DFT results

When Ca4Rh3H12 [Im-3m] is calculated with r²SCAN, the Rh 4d electron count per atom (filled states) is 8.6, the occupied Rh 4d band center relative to the Fermi level is -3.60 eV, the H 1s electron count per atom (filled states) is 1.3 and the occupied H 1s band center relative to the Fermi level is -6.01 eV.
We ran r²SCAN on Cu1 Ga3 Sn2 Y3 [P-62m, No. 189] and found that its Y 4d electron count per atom (filled states) is 2.2, its occupied Y 4d band center relative to the Fermi level is -2.42 eV, its Cu 3d electron count per atom (filled states) is 9.7, its occupied Cu 3d band center relative to the Fermi level is -3.66 eV, its Ga 4s electron count per atom (filled states) is 1.2 and its occupied Ga 4s band center relative to the Fermi level is -6.41 eV.
When C4H20FO4P [I41/a] is calculated with r2SCAN+rVV10, the C 2p electron count per atom (filled states) is 3.5, the centre of gravity of the occupied C 2p states with respect to the top of the valence band is -3.39 eV, the H 1s electron count per atom (filled states) is 0.6, the centre of gravity of the occupied H 1s states with respect to the top of the valence band is -5.08 eV, the P 3p electron count per atom (filled states) is 2.5 and the centre of gravity of the occupied P 3p states with respect to the top of the valence band is -5.26 eV.
We ran r²SCAN on Rh1 Sb2 Y1 [P4/nmm, No. 129] and found that its Sb 5p electron count per atom (filled states) is 3.4 and its occupied Sb 5p band center relative to the Fermi level is -3.53 eV.